DFT results

r2SCAN run on monoclinic Ca6S5Se (space group C2/m, no. 12), under 6 GPa pressure finished: lowest optical phonon at the zone centre (negative if imaginary) = 138.3 cm⁻¹, mean electronic relative permittivity = 4.874, long-wavelength refractive index (mean over directions) = 2.208
PBEsol run on cubic CaLaRh2 (space group Fm-3m, no. 225) finished: lowest optical phonon at the zone centre (negative if imaginary) = 76.26 cm⁻¹, electron-phonon coupling constant λ = 0.278, electrons' mean free path at 300 K = 9.307 nm
r2SCAN run on BiCuSeO (space group P4/nmm), +0.75% biaxial strain in the (001) plane finished: lowest optical phonon at the zone centre (negative if imaginary) = 33.52 cm⁻¹
PET-OMAD-S (machine-learned potential) run on tetragonal Sc2S (space group I4/mmm, no. 139) finished: lowest optical phonon at the zone centre (negative if imaginary) = 120.8 cm⁻¹